Simulation summary

LaTaNi₂Ge₂ (P3̄m1, trigonal) by r²SCAN -> resistivity times mean free path, ρλ (along c) 23.27 10⁻¹⁶ Ω m²
Dy₆TmS₈ (Fm3̄m, cubic) by r²SCAN -> phonon-limited resistivity at 300 K along the best direction in r2SCAN 29.16 μΩ cm
Mn₄SiSb₂ (I4/mcm, tetragonal), Sb-121 Moessbauer spectrometry by r²SCAN -> isomer shift against InSb (Sb) 0.14 mm/s, quadrupole coupling (Sb) -4.60 mm/s, field gradient Vzz (Sb) 10.5 ×10²¹ V/m², field gradient's asymmetry (Sb) 0.92
LiInNpBr₆ (P3̄1c, trigonal) by r2SCAN+rVV10 -> formation energy -1.45 eV per atom
Ca4LaBiTa2O12 (R3) by r²SCAN -> bulk modulus 119 GPa
R-3m LaCuO2(01-12) on I-42m Cu2CdSiTe4(103), fit 2 by r2SCAN+rVV10 with HSE06 band edges -> valence offset (film less substrate) -1.99 eV, conduction offset (film less substrate) 0.685 eV
Y₃Ag₄Si₄ (Immm, orthorhombic) by r²SCAN -> states at the Fermi level 0.21 per eV per atom
RbBiF₆ (R3̄, rhombohedral), CB electrons by r2SCAN + SOC -> Seebeck coefficient at 300 K (doping 1e+18 per cm³) -516 μV/K, Seebeck coefficient at 300 K (doping 1e+19 per cm³) -320 μV/K, Seebeck coefficient at 300 K (doping 1e+20 per cm³) -142 μV/K, Seebeck coefficient at 300 K (doping 1e+21 per cm³) -37 μV/K
UGeTe₄ (Cmc2₁, orthorhombic) by r2SCAN+rVV10 -> largest atomic moment 2.13 μB, magnetisation 0.00 T
W2Cr3Mn (R-3m) by r²SCAN -> states at the Fermi level 0.82 per eV per atom
Ag₃AuSeS (I2₁3, cubic), cobalt dopant on a silver site (Co(Ag)), on the 12b lattice site at 0.37, 0, 0.25 by r2SCAN with HSE06 band edges (remark: further charges may be stable) -> unpaired electrons (charge +1) 3
rubidium tetrachlorozincate (001)/cubic lead titanate (110) heterojunction by r2SCAN+rVV10 with HSE06 band edges -> valence offset (film less substrate) -2.30 eV, conduction offset (film less substrate) 0.957 eV